{"compound": "CuAl2-type In2Ag", "system": "(001) in-plane biaxial strain of -3%, no out-of-plane cell relaxation", "method": "r²SCAN", "remark": "doubtful: the k-mesh, or the interpolation on it, may be too coarse", "shortest Ag–neighbor distance in the first coordination shell [Å]": 2.868, "longest Ag bond length in the first coordination shell [Å]": 2.891}